Calculated properties

compound  symmetry  functional  result
interface of ZnSe0.875S0.125 with Ge, (110) orientation, at the in-plane lattice constant of Ge  -  HSE06 with spin–orbit coupling  hole barrier from the first layer into the second -1.597 eV; calculated first layer's gap 2.338 eV; calculated second layer's gap 0.716 eV
InAg2SrF8  P-1, No. 2  DFT (r2SCAN)  field gradient Vzz (Ag) -8.92 ×10²¹ V/m²; field gradient's asymmetry (Ag) 0.99; field gradient Vzz (Sr) 3.02 ×10²¹ V/m²; field gradient's asymmetry (Sr) 0.67; quadrupole coupling size (Sr) 22.2 MHz; highest NQR line (Sr) 3.57 MHz